First-principles data

Within DFT (r2SCAN), ordered Hf$_{2.5}$Zr$_{2.5}$Ga$_3$ (Amm2) is found to have a mean Bader charge (Hf) of 1.02 e, a mean Bader charge (Zr) of 1.14 e and a mean Bader charge (Ga) of -1.81 e.
Within r2SCAN+rVV10, Y2MnSe4 (Fd-3m) is found to have a mean Bader charge (Y) of 1.97 e, a mean Bader charge (Mn) of 1.20 e and a mean Bader charge (Se) of -1.28 e.
Within DFT (r2SCAN), FeB-type MnB (Pnma) is found to have a mean Bader charge (Mn) of 0.69 e and a mean Bader charge (B) of -0.69 e.
Na$_2$LaYS$_4$ (P2/m) was studied in DFT (r2SCAN), where its mean Bader charge (Na) equals 0.87 e, its mean Bader charge (La) equals 1.91 e, its mean Bader charge (Y) equals 2.04 e and its mean Bader charge (S) equals -1.42 e.
Within DFT (r2SCAN), La2RhSn6 (Amm2) is found to have a mean Bader charge (La) of 1.46 e, a mean Bader charge (Rh) of -1.13 e and a mean Bader charge (Sn) of -0.30 e.
LiGeSbSe$_3$ (P3m1) was studied in DFT (r2SCAN), where its mean Bader charge (Li) equals 0.90 e, its mean Bader charge (Ge) equals 0.74 e, its mean Bader charge (Sb) equals 1.03 e and its mean Bader charge (Se) equals -0.89 e.
Within DFT (r2SCAN), YIrGe (P4/nmm) is found to have a mean Bader charge (Y) of 1.62 e, a mean Bader charge (Ir) of -1.04 e and a mean Bader charge (Ge) of -0.58 e.
TiVFe (Cmcm) was studied in DFT (r2SCAN), where its mean Bader charge (Ti) equals 1.03 e, its mean Bader charge (V) equals 0.13 e and its mean Bader charge (Fe) equals -1.16 e.
Within r2SCAN+rVV10, Tl$_2$CdSiS$_4$ (I$\bar{4}$2m) is found to have a mean Bader charge (Tl) of 0.62 e, a mean Bader charge (Cd) of 0.94 e, a mean Bader charge (Si) of 2.66 e and a mean Bader charge (S) of -1.21 e.
Cs$_2$CaCdBi$_2$ (P$\bar{4}$m2) was studied in r2SCAN+rVV10, where its mean Bader charge (Cs) equals 0.67 e, its mean Bader charge (Ca) equals 1.36 e, its mean Bader charge (Cd) equals 0.05 e and its mean Bader charge (Bi) equals -1.38 e.
V2Ni3Ru (Cmmm) was studied in DFT (r2SCAN), where its mean Bader charge (V) equals 1.01 e, its mean Bader charge (Ni) equals -0.48 e and its mean Bader charge (Ru) equals -0.60 e.
LiAgIrF$_6$ (C2/c) was studied in DFT (r2SCAN), where its mean Bader charge (Li) equals 0.92 e, its mean Bader charge (Ag) equals 0.91 e, its mean Bader charge (Ir) equals 2.11 e and its mean Bader charge (F) equals -0.66 e.